{"formula": "orthorhombic Cs2 Cu1 Sb1", "sg": "Cmcm, #63", "xc": "r2SCAN+rVV10 shifted to the HSE06 gap", "calculated blueshift of the absorption onset from the bandgap [eV]": 0.12, "optical absorption edge at 10 μm⁻¹ (direct transitions only) [eV]": 2.13, "direct-transition absorption coefficient α(589 nm) [per μm]": 6.1, "ideal PCE at 0.5 μm absorber thickness (direct transitions only) [%]": 20.9}
{"formula": "rhombohedral Er3 K4 Nd1 Se8", "sg": "R-3m, #166", "xc": "r2SCAN+rVV10 shifted to the HSE06 gap", "remark": "4f levels left out", "calculated blueshift of the absorption onset from the bandgap [eV]": 0.71, "optical absorption edge at 10 μm⁻¹ (direct transitions only) [eV]": 3.55, "direct-transition absorption coefficient α(589 nm) [per μm]": 0.00, "ideal PCE at 0.5 μm absorber thickness (direct transitions only) [%]": 2.6}